Calculated properties

Task: estimate the r2SCAN+rVV10 result for orthorhombic Ta3Mn3Ir3Al2Tl [Imm2].
Answer: cell volume (Z = 2) 348.6 Å³

Q: What does SCAN give for tetragonal Hf3ZrC2N2 [P4mm]?
A: The cell volume is 96.01 Å³ and the number of atoms in the cell is 8.

Q: What does PET-OMat-S (machine-learned potential) give for CdPt7 [Fm-3m]?
A: The cell volume (32 atoms) is 510.7 Å³ and the volume per atom is 15.96 Å³.

Q: What does LDA give for antiperovskite Sr3SnO?
A: The cell volume is 127.9 Å³, the number of atoms in the cell is 5 and the volume per atom is 25.59 Å³.

Q: What does CHGNet 0.3.0 (machine-learned potential) give for SiO2 [I41/amd]?
A: The cell volume is 104.1 Å³, the number of atoms in the cell is 12 and the volume per atom is 8.679 Å³.

Q: What does rVV10 give for monoclinic SrH2Se2 [C2/m]?
A: The cell volume (Z = 2) is 245.7 Å³.

Q: What does r²SCAN give for tetragonal CaZrPd6 [P4/mmm]?
A: The cell volume (Z = 1) is 132.4 Å³.

Task: estimate the HSE06 result for orthorhombic AuPt [Pmmn].
Answer: cell volume (4 atoms) 65.25 Å³